Computed values

When Mg$_{3}$WN$_{3}$(001) surface in Cmcm, #63 (8.9 Å thick film) is calculated with DFT-HSE06, the density of states within about 0.2 eV of the Fermi level is 0.237 states/eV per atom.

When LuCuSi in P63/mmc is calculated with DFT-HSE06, the density of states within about 0.2 eV of the Fermi level is 0.221 states/eV per atom.

We ran DFT (LDA) on Y$_{2}$GeS in R$\bar{3}$m, #166 and found that its density of states within about 0.2 eV of the Fermi level is 0.300 states/eV per atom and its mean Fermi velocity is 4.407 10⁵ m/s.

When IrGa in Pnma, #62 is calculated with MS0, the density of states within about 0.2 eV of the Fermi level is 0.446 states/eV per atom.

When Ca2NiN2 in C2/m is calculated with DFT-PBEsol, the density of states within about 0.2 eV of the Fermi level is 0.402 states/eV per atom, the shear modulus (Hill average) is 39.83 GPa, the Young's modulus (Hill average) is 102.7 GPa, the Poisson's ratio (Hill average) is 0.289, the longitudinal speed of sound in a polycrystal is 5.963 km/s and the transverse speed of sound in a polycrystal is 3.248 km/s.

When Ca$_{4}$Au$_{5}$In(110) surface in P4/mmm, #123 (7.6 Å thick film) is calculated with DFT-r2SCAN, the density of states within about 0.2 eV of the Fermi level is 0.555 states/eV per atom.

When IrGe in Pnma, #62 is calculated with DFT (LDA), the density of states within about 0.2 eV of the Fermi level is 0.564 states/eV per atom.

We ran DFT-r2SCAN on Nb5C2N3 in P-6m2 and found that its density of states within about 0.2 eV of the Fermi level is 0.424 states/eV per atom.

We ran r2SCAN+SOC on Hf$_{2}$In$_{2}$C in R$\bar{3}$m, #166 and found that its density of states within about 0.2 eV of the Fermi level is 0.332 states/eV per atom.

When CrSi in P2$_{1}$/c, #14 is calculated with M06-SX, the density of states within about 0.2 eV of the Fermi level is 0.162 states/eV per atom.

We ran DFT-r2SCAN on TiNb$_{3}$CN$_{3}$ in P3m1, #156 and found that its density of states within about 0.2 eV of the Fermi level is 0.426 states/eV per atom.

When ScMo$_{5}$ in C2/m, #12 is calculated with DFT (LDA), the density of states within about 0.2 eV of the Fermi level is 0.700 states/eV per atom.

When Hf$_{3}$VC$_{4}$ in Pm$\bar{3}$m, #221 is calculated with DFT (LDA), the density of states within about 0.2 eV of the Fermi level is 0.315 states/eV per atom.

We ran r2SCAN+D3(BJ)-ATM on Ti$_{5}$WAu$_{2}$ in P$\bar{4}$m2, #115 and found that its density of states within about 0.2 eV of the Fermi level is 0.725 states/eV per atom.

We ran HSE12s on the (100) surface of TiFe2Al5 in I4/mmm (7.8 Å film) and found that its density of states within about 0.2 eV of the Fermi level is 0.311 states/eV per atom, its spin polarisation near the Fermi level is -14.25 % and its largest spin moment on one atom is 3.026 μB.

We ran DFT-HSE06 on Ga$_{3}$BN$_{2}$As$_{2}$ in Cm, #8 and found that its density of states within about 0.2 eV of the Fermi level is 0.024 states/eV per atom.

We ran DFT (LDA) on PtS in F$\bar{4}$3m, #216 and found that its density of states within about 0.2 eV of the Fermi level is 0.868 states/eV per atom, its mean Fermi velocity is 6.156 10⁵ m/s and its energy relative to the P42/mmc structure is 453.6 meV/atom.

When BaRhRuSn$_{2}$ in P4/nmm, #129 is calculated with MS-B86bl (remark: doubtful: the k-mesh, or the interpolation on it, may be too coarse), the density of states within about 0.2 eV of the Fermi level is 0.676 states/eV per atom.

We ran DFT-HSE06 on Ta$_{3}$InC in Cmcm, #63 and found that its density of states within about 0.2 eV of the Fermi level is 0.262 states/eV per atom.

When TaCo$_{2}$Ni in I$\bar{4}$m2, #119 (+4.5% [100]/[001] shear strain) is calculated with DFT-HSE06, the density of states within about 0.2 eV of the Fermi level is 0.327 states/eV per atom, the spin polarisation near the Fermi level is -16.96 %, the largest spin moment on one atom is 2.017 μB, the energy relative to the unstrained cell is 10.45 meV/atom and the shear stress is 5.883 GPa.

We ran DFT-PBEsol on TaVGe in I4/mmm, #139 and found that its density of states within about 0.2 eV of the Fermi level is 0.578 states/eV per atom, its shear modulus (Hill average) is 74.24 GPa, its Young's modulus (Hill average) is 198.8 GPa, its Drude plasma energy (mean over directions) is 3.929 eV, its Drude plasma energy (in the basal plane) is 3.885 eV and its Drude plasma energy (along c) is 4.016 eV.

We ran DFT-r2SCAN on Ta$_{2}$Se$_{3}$ in P2$_{1}$/m, #11 ((001) plane strained biaxially by +1.5%) and found that its density of states within about 0.2 eV of the Fermi level is 0.393 states/eV per atom, its energy relative to the unstrained cell is 2.901 meV/atom and its mean in-plane stress, positive in tension is 1.530 GPa.

When Sc$_{2}$Te$_{2}$Se in Immm, #71 is calculated with DFT-r2SCAN, the density of states within about 0.2 eV of the Fermi level is 0.024 states/eV per atom.

We ran DFT-HSE06 on Ru2Pt3 in R-3m (+2.4% biaxial strain in the (0001) plane) and found that its density of states within about 0.2 eV of the Fermi level is 0.875 states/eV per atom, its energy relative to the unstrained cell is 28.72 meV/atom and its mean in-plane stress, positive in tension is 12.79 GPa.

We ran DFT-r2SCAN on SnCd$_{3}$STe$_{3}$ in Pm, #6 (with the lattice vectors of SnGe$_{3}$STe$_{3}$) and found that its density of states within about 0.2 eV of the Fermi level is 0.151 states/eV per atom.

We ran DFT-HSE06 on Ag$_{2}$CuAl$_{2}$ in I4/mmm, #139 and found that its density of states within about 0.2 eV of the Fermi level is 0.288 states/eV per atom, its elastic constant C11 is 75.54 GPa, its elastic constant C12 is 122.2 GPa, its elastic constant C13 is 77.54 GPa, its elastic constant C33 is 166.5 GPa and its elastic constant C44 is 62.32 GPa.

When Cu$_{3}$Sn in P6$_{3}$/mmc, #194 (+2% (0001) biaxial strain, out-of-plane dimension fixed) is calculated with r2SCAN+SOC, the density of states within about 0.2 eV of the Fermi level is 0.284 states/eV per atom, the energy relative to the unstrained cell is 8.507 meV/atom and the mean in-plane stress, positive in tension is 4.561 GPa.

We ran DFT-PBEsol on CoPt$_{2}$Cu$_{3}$ in Pmmm, #47 ((001) plane strained biaxially by +0.5%) and found that its density of states within about 0.2 eV of the Fermi level is 0.726 states/eV per atom, its spin polarisation near the Fermi level is -47.53 %, its largest spin moment on one atom is 1.861 μB, its orbital moment of the most magnetic element is 0.023 μB, its energy relative to the unstrained cell is 0.631 meV/atom and its mean in-plane stress, positive in tension is 1.737 GPa.

When BaMn$_{2}$Sn$_{2}$ in I4/mmm, #139 is calculated with PBEsol+SOC, the density of states within about 0.2 eV of the Fermi level is 0.407 states/eV per atom, the largest spin moment on one atom is 3.502 μB and the largest orbital moment on one atom, in size is 0.029 μB.

We ran optB88-vdW on Ti2NbN3 in Immm and found that its density of states within about 0.2 eV of the Fermi level is 0.434 states/eV per atom.

When Zr$_{2}$Ti$_{2}$C$_{3}$N in R$\bar{3}$m, #166 is calculated with DFT-r2SCAN, the density of states within about 0.2 eV of the Fermi level is 0.224 states/eV per atom.

We ran r2SCAN+SOC on Cu3Au-type Pt$_{3}$Cd ((001) plane strained biaxially by +1.6%) and found that its density of states within about 0.2 eV of the Fermi level is 0.883 states/eV per atom, its mean Fermi velocity is 3.848 10⁵ m/s, its energy relative to the unstrained cell is 4.496 meV/atom and its mean in-plane stress, positive in tension is 2.619 GPa.